DFT results

formula & space group & case & method & result & measured \\
\hline
orthorhombic Sc$_{2}$InN$_{3}$ & No. 47 & neutral N vacancy defect (site 1 of 4), 24-atom cell & HSE06 & calculated largest gap near E$_{F}$ 1.001 eV; calculated occupied-unoccupied gap 0.000 eV & - \\
triclinic WIn$_{3}$Al$_{8}$Sb$_{12}$ & No. 1 & - & r2SCAN+rVV10 & modulus of rigidity (G) 21 GPa; E-modulus 55 GPa & - \\
TaFe2 & P63/mmc & - & optB88-vdW & formation energy -0.22 eV per atom & formation enthalpy = -57.8 kJ/mol, or -0.2 eV/atom \\
rhombohedral Sc$_{4}$Pd$_{2}$CuAu & No. 166 & - & r²SCAN & interband contribution to ε$_{2}$ at 0.5 eV 41; interband contribution to ε$_{2}$ at 0.75 eV 16; interband contribution to ε$_{2}$ at 1 eV 8.9; interband contribution to ε$_{2}$ at 1.25 eV 6.5; interband contribution to ε$_{2}$ at 1.5 eV 7.0; interband contribution to ε$_{2}$ at 2 eV 4.8 & - \\
triclinic MnPF & No. 2 & - & r²SCAN & square root of the a-axis mean-square displacement of F at 298 K 0.101 Å; root-mean-square displacement of fluorine atoms along b at 298 K 0.137 Å; rms displacement of F along c at 298 K 0.121 Å & - \\
orthorhombic YVB$_{4}$ & No. 55 & - & PBEsol & maximum phonon energy 110 meV & - \\
Rh(111)–ZrSiO$_{4}$(100) interface & - & - & r2SCAN+rVV10 & interfacial distance 2.01 Å & - \\
monoclinic CuPtCrO$_{6}$ & No. 15 & - & r2SCAN+U & free-carrier plasma frequency 1.46 eV; square root of the mean-square Fermi velocity 1.37 ×10⁵ m/s; ρλ 34.8 ×10⁻¹⁶ Ω m²; lowest free-carrier plasma energy 1.20 eV; maximum Drude plasma frequency 1.83 eV; ρλ product along the best axis 23.5 ×10⁻¹⁶ Ω m² & - \\